DFT-r2SCAN run on alpha-B6O finished: rms displacement along one axis at 0 K (B) = 0.048 Å, rms displacement along one axis at 0 K (O) = 0.046 Å
DFT-r2SCAN run on Li6TeO6 [R-3] finished: rms displacement along one axis at 0 K (Li) = 0.085 Å, rms displacement along one axis at 0 K (Te) = 0.029 Å, rms displacement along one axis at 0 K (O) = 0.056 Å
r2SCAN+U run on hexagonal delafossite AgFeO2 finished: rms displacement along one axis at 0 K (Ag) = 0.041 Å, rms displacement along one axis at 0 K (Fe) = 0.040 Å, rms displacement along one axis at 0 K (O) = 0.053 Å
DFT-r2SCAN run on A15 Ta3Sn finished: rms displacement along one axis at 0 K (Ta) = 0.031 Å, rms displacement along one axis at 0 K (Sn) = 0.033 Å
DFT-r2SCAN run on Sr2Mg(BO3)2 [C2/m, monoclinic] finished: rms displacement along one axis at 0 K (Sr) = 0.040 Å, rms displacement along one axis at 0 K (Mg) = 0.050 Å, rms displacement along one axis at 0 K (B) = 0.051 Å, rms displacement along one axis at 0 K (O) = 0.058 Å
DFT-r2SCAN run on BaPr2ZnS5 [I4/mcm, tetragonal] finished: rms displacement along one axis at 0 K (Ba) = 0.043 Å, rms displacement along one axis at 0 K (Pr) = 0.036 Å, rms displacement along one axis at 0 K (Zn) = 0.045 Å, rms displacement along one axis at 0 K (S) = 0.056 Å
r2SCAN+rVV10 run on Ba2VSe4 [P21/m, monoclinic] finished: rms displacement along one axis at 0 K (Ba) = 0.043 Å, rms displacement along one axis at 0 K (V) = 0.045 Å, rms displacement along one axis at 0 K (Se) = 0.049 Å
r2SCAN+U run on Mn2P2O7 [P21/c, monoclinic] finished: rms displacement along one axis at 0 K (Mn) = 0.045 Å, rms displacement along one axis at 0 K (P) = 0.040 Å, rms displacement along one axis at 0 K (O) = 0.061 Å
DFT-r2SCAN run on V2Co21B6 [Fm-3m] finished: rms displacement along one axis at 0 K (V) = 0.041 Å, rms displacement along one axis at 0 K (Co) = 0.038 Å, rms displacement along one axis at 0 K (B) = 0.057 Å
DFT-r2SCAN run on Ba2NH [R-3m, rhombohedral] finished: rms displacement along one axis at 0 K (Ba) = 0.042 Å, rms displacement along one axis at 0 K (N) = 0.079 Å, rms displacement along one axis at 0 K (H) = 0.176 Å
DFT-r2SCAN run on AuGaO2 [R-3m, rhombohedral] finished: rms displacement along one axis at 0 K (Au) = 0.031 Å, rms displacement along one axis at 0 K (Ga) = 0.036 Å, rms displacement along one axis at 0 K (O) = 0.050 Å
DFT-r2SCAN run on MgSn2O3 [Pnma] finished: rms displacement along one axis at 0 K (Mg) = 0.053 Å, rms displacement along one axis at 0 K (Sn) = 0.037 Å, rms displacement along one axis at 0 K (O) = 0.058 Å